Simulation summary

- Pd4S in P-421c: r²SCAN unit cell volume (Z = 2) 149.0 Å³
- LiZnN in F-43m: PBE unit cell volume 119.5 Å³, number of formula units Z 4
- ordered CdSe0.8Te0.2 in R-3m: PBEsol unit cell volume (hexagonal axes, 30 atoms) 695.9 Å³
- Mn4CoNi3Ge4 in Pm: r²SCAN unit cell volume (Z = 1) 159.5 Å³
- PtCoO2 in R-3m: PBEsol unit cell volume (hexagonal axes, Z = 3) 121.1 Å³
- RbVN2 in I-42d: optB86b-vdW unit cell volume (16 atoms) 273.3 Å³
- Cs2RbCl3 in P-3m1: PBEsol unit cell volume 194.6 Å³, number of atoms in the cell 6
- Ba6Sr5Ca in C2/m: PBEsol (remark: doubtful: it relaxed to a cell whose proportions differ from the given one's by over 8%) unit cell volume 1296 Å³, number of formula units Z 2
- G-phase MnAl12: r²SCAN unit cell volume 406.2 Å³, number of atoms in the cell 26
- LaCd3Al2 in P6/mmm: r²SCAN unit cell volume (Z = 1) 135.9 Å³
- CaGaGe in P63/mmc: PBEsol unit cell volume 257.8 Å³, number of formula units Z 4
- Cr3ReB2 in Fmm2: r²SCAN unit cell volume (Z = 4) 239.8 Å³, volume per atom 9.990 Å³
- BaTaAg in P-3m1: r²SCAN unit cell volume 2609 Å³, number of atoms in the cell 78
- La2Ni2Sn in P4/mbm: r²SCAN unit cell volume (Z = 2) 224.6 Å³, volume per atom 22.46 Å³
- BiSb3S6 in R3m: LDA unit cell volume (hexagonal axes) 694.5 Å³, number of atoms in the cell 30
- CsGeICl2 in Cm: r²SCAN unit cell volume 380.9 Å³, number of formula units Z 2
- BeZn2SSe2 in Imm2: HSE06 unit cell volume (12 atoms) 239.1 Å³
- Zr2AuAg in I4/mmm: EAM (force field) unit cell volume (Z = 2) 165.7 Å³
- Ti6CN2 in P42/mnm: r²SCAN unit cell volume 225.7 Å³, number of formula units Z 2
- CsNaSe in P42/mmc: PET-OMat-S (machine-learned potential) unit cell volume 250.3 Å³, number of atoms in the cell 6, volume per atom 41.72 Å³
- CsLu2Cu3Se5 in Cmcm: r2SCAN+rVV10 unit cell volume 994.4 Å³, number of formula units Z 4, volume per atom 22.60 Å³
- InGaAsP in R3m: LDA unit cell volume (hexagonal axes, 12 atoms) 285.7 Å³
- Ba4Cu7Sc2AlO6 in Imm2: r²SCAN unit cell volume (40 atoms) 671.2 Å³, volume per atom 16.78 Å³
- CaCo2Ga2 in Fddd: r2SCAN+rVV10 unit cell volume (40 atoms) 670.5 Å³, volume per atom 16.76 Å³
- AgBi3 in Imm2: r2SCAN+rVV10 unit cell volume 230.1 Å³, number of formula units Z 2
- SnSiTe3 in P-31m: r2SCAN+rVV10 unit cell volume 316.1 Å³, number of atoms in the cell 10
- CaTiN2 in P4/nmm: r²SCAN unit cell volume (Z = 2) 107.5 Å³
- WReS2Se2 in P3m1: rev-vdW-DF2 unit cell volume (Z = 1) 113.7 Å³
- Fe2Pd7 in Fmmm: r²SCAN unit cell volume (Z = 4) 522.0 Å³, volume per atom 14.50 Å³
- Sr3OTe2 in C2/c: r²SCAN unit cell volume (48 atoms) 1541 Å³, volume per atom 32.10 Å³
- GeSi2N4 in P21/m: PBE unit cell volume (14 atoms) 157.9 Å³, volume per atom 11.28 Å³
- Sr2Be2O3Te in P-6: HSE06 unit cell volume 153.1 Å³, number of atoms in the cell 8